{"formula": "MoW3Cr9", "sg": "R3m", "xc": "DFT-PBEsol", "volume of the conventional unit cell (hexagonal axes) [Å³]": 494.1, "number of atoms in the cell": 39}
{"formula": "Ni2MnTe6", "sg": "C2/m", "xc": "r2SCAN+rVV10", "unit-cell volume [Å³]": 447.1, "number of formula units Z": 2}
{"formula": "PbZnTe2", "sg": "R-3m", "xc": "DFT-PBE", "unit cell volume (hexagonal axes) [Å³]": 355.8, "number of atoms in the cell": 12}
{"formula": "Hf4NiB", "sg": "P6_3/mmc", "xc": "DFT-r2SCAN", "unit cell volume [Å³]": 217.1, "number of atoms in the cell": 12}
{"formula": "MgMnSb", "sg": "P4/nmm", "xc": "DFT-r2SCAN", "conventional cell volume (6 atoms) [Å³]": 125.1}
{"formula": "Ta4GeC3", "sg": "P-43m", "xc": "DFT (LDA)", "conventional cell volume (Z = 1) [Å³]": 124.6}
{"formula": "BaH2", "sg": "Pnma", "xc": "DFT-PBE", "cell volume [Å³]": 222.4, "number of formula units Z": 4, "volume per atom [Å³]": 18.54}
{"formula": "ScTiTa2O8", "sg": "P2", "xc": "DFT-r2SCAN", "unit cell volume [Å³]": 137.7, "number of formula units Z": 1}
{"formula": "Mn2SnCl6", "sg": "P-31m", "xc": "r2SCAN+U+rVV10", "cell volume V [Å³]": 223.6, "number of atoms in the cell": 9}
{"formula": "Al2NP", "sg": "Pmma", "xc": "rev-vdW-DF2", "unit cell volume (Z = 2) [Å³]": 115.9}
{"formula": "ZrTiCo4", "sg": "F-43m", "xc": "DFT-r2SCAN", "cell volume V [Å³]": 317.8, "number of formula units Z": 4, "volume per atom [Å³]": 13.24}
{"formula": "Zn4SiGe3O12", "sg": "R3", "xc": "rigid-ion Morse (force field)", "unit cell volume (hexagonal axes, 60 atoms) [Å³]": 557.0}